{"formula": "Fe2C", "sg": "Pnnm", "xc": "r2SCAN meta-GGA", "S_vib(50 K) [J/(mol K)]": 2.4, "S_vib(100 K) [J/(mol K)]": 13.5, "S_vib(200 K) [J/(mol K)]": 39.0, "S_vib(298 K) [J/(mol K)]": 60.3, "S_vib(600 K) [J/(mol K)]": 105.6, "S_vib(1000 K) [J/(mol K)]": 142.2}
{"formula": "tetragonal Br1 Cl1 Eu2 F2", "sg": "P4mm", "xc": "r2SCAN meta-GGA", "S_vib(50 K) [J/(mol K)]": 27.6, "S_vib(100 K) [J/(mol K)]": 79.8, "S_vib(200 K) [J/(mol K)]": 160.8, "S_vib(298 K) [J/(mol K)]": 216.0, "S_vib(600 K) [J/(mol K)]": 317.4, "S_vib(1000 K) [J/(mol K)]": 393.0}
{"formula": "tetragonal silver zinc tin sulfide (Ag2ZnSnS4)", "sg": "I4̄2m", "xc": "r2SCAN meta-GGA", "S_vib(50 K) [J/(mol K)]": 56.0, "S_vib(100 K) [J/(mol K)]": 121.6, "S_vib(200 K) [J/(mol K)]": 223.2, "S_vib(298 K) [J/(mol K)]": 294.4, "S_vib(600 K) [J/(mol K)]": 427.2, "S_vib(1000 K) [J/(mol K)]": 528.0}
{"formula": "monoclinic lithium chlorosulfonate (LiSO3Cl)", "sg": "C2/m", "xc": "r²SCAN+rVV10", "S_vib(50 K) [J/(mol K)]": 22.2, "S_vib(100 K) [J/(mol K)]": 50.4, "S_vib(200 K) [J/(mol K)]": 97.2, "S_vib(298 K) [J/(mol K)]": 135.0, "S_vib(600 K) [J/(mol K)]": 217.2, "S_vib(1000 K) [J/(mol K)]": 287.4}
{"formula": "monoclinic Cs1 Ge1 S3 Sc1", "sg": "P2₁/m", "xc": "r²SCAN+rVV10", "S_vib(50 K) [J/(mol K)]": 27.6, "S_vib(100 K) [J/(mol K)]": 72.6, "S_vib(200 K) [J/(mol K)]": 148.2, "S_vib(298 K) [J/(mol K)]": 201.6, "S_vib(600 K) [J/(mol K)]": 301.8, "S_vib(1000 K) [J/(mol K)]": 377.4}
{"formula": "Ba3AlF9", "sg": "Pnma", "xc": "r2SCAN meta-GGA", "S_vib(50 K) [J/(mol K)]": 42, "S_vib(100 K) [J/(mol K)]": 122, "S_vib(200 K) [J/(mol K)]": 264, "S_vib(298 K) [J/(mol K)]": 369, "S_vib(600 K) [J/(mol K)]": 578, "S_vib(1000 K) [J/(mol K)]": 741}
{"formula": "hexagonal Br1 Ca5 O12 P3", "sg": "P6₃/m", "xc": "r2SCAN meta-GGA", "S_vib(50 K) [J/(mol K)]": 29, "S_vib(100 K) [J/(mol K)]": 109, "S_vib(200 K) [J/(mol K)]": 275, "S_vib(298 K) [J/(mol K)]": 410, "S_vib(600 K) [J/(mol K)]": 706, "S_vib(1000 K) [J/(mol K)]": 953}
{"formula": "triclinic Ba1 Cr2 O14 P4", "sg": "P1̄", "xc": "r²SCAN+U", "S_vib(50 K) [J/(mol K)]": 21, "S_vib(100 K) [J/(mol K)]": 76, "S_vib(200 K) [J/(mol K)]": 204, "S_vib(298 K) [J/(mol K)]": 319, "S_vib(600 K) [J/(mol K)]": 594, "S_vib(1000 K) [J/(mol K)]": 836}
{"formula": "tetragonal Ca1 Eu1 Rb2 Sb2", "sg": "P4̄m2", "xc": "r²SCAN+rVV10", "S_vib(50 K) [J/(mol K)]": 69.0, "S_vib(100 K) [J/(mol K)]": 147.0, "S_vib(200 K) [J/(mol K)]": 242.4, "S_vib(298 K) [J/(mol K)]": 300.0, "S_vib(600 K) [J/(mol K)]": 403.8, "S_vib(1000 K) [J/(mol K)]": 480.0}
{"formula": "α-NbPt₃", "xc": "r2SCAN meta-GGA", "S_vib(50 K) [J/(mol K)]": 17.2, "S_vib(100 K) [J/(mol K)]": 56.4, "S_vib(200 K) [J/(mol K)]": 115.2, "S_vib(298 K) [J/(mol K)]": 152.8, "S_vib(600 K) [J/(mol K)]": 221.2, "S_vib(1000 K) [J/(mol K)]": 271.6}
{"formula": "monoclinic LiBC₂O₄F₂·2H₂O", "sg": "P2₁/c", "xc": "r²SCAN+rVV10", "S_vib(50 K) [J/(mol K)]": 26, "S_vib(100 K) [J/(mol K)]": 72, "S_vib(200 K) [J/(mol K)]": 160, "S_vib(298 K) [J/(mol K)]": 238, "S_vib(600 K) [J/(mol K)]": 419, "S_vib(1000 K) [J/(mol K)]": 582}
{"formula": "rhombohedral dysprosium oxyfluoride (DyOF)", "xc": "r2SCAN meta-GGA", "S_vib(50 K) [J/(mol K)]": 4.5, "S_vib(100 K) [J/(mol K)]": 17.4, "S_vib(200 K) [J/(mol K)]": 45.3, "S_vib(298 K) [J/(mol K)]": 68.1, "S_vib(600 K) [J/(mol K)]": 115.2, "S_vib(1000 K) [J/(mol K)]": 152.1}